{"formula": "GaZn6AuBa2", "sg": "C2/m", "xc": "DFT-r2SCAN", "interband ε2 (3 eV)": 12, "interband ε2 (5 eV)": 4.0}
{"formula": "C16H13ClN2S", "sg": "P-1", "xc": "r²SCAN+rVV10", "elastic constant (C45) [GPa]": -2.7, "elastic constant (C46) [GPa]": -5.4, "elastic constant (C56) [GPa]": 3.1}